DFT results

NaVSi₂O₆ (space group #15) was studied in r2SCAN+U, where its mean phonon frequency (Na) equals 204 cm-1, its mean phonon frequency (V) equals 302 cm-1, its mean phonon frequency (Si) equals 590 cm-1 and its mean phonon frequency (O) equals 518 cm-1.

Within r2SCAN, Mg3CrN4 (space group Pmn21) (at 600 K) is found to have a lattice thermal conductivity (a) of 13 W/(m K), a lattice thermal conductivity (b) of 10 W/(m K) and a lattice thermal conductivity (c) of 13 W/(m K).

Ni₂CoCuIn₈ (space group #89) (constrained to the Ni₂AgCuIn₈ lattice) was studied in r2SCAN+rVV10, where its calculated band gap equals 0.00 eV.

Within r2SCAN, La₃MgCo (space group #221) is found to have a colour CIELAB (L*) of 79, a colour CIELAB (a*) of -3, a colour CIELAB (b*) of 8 and a colour CIELAB (C*) of 8.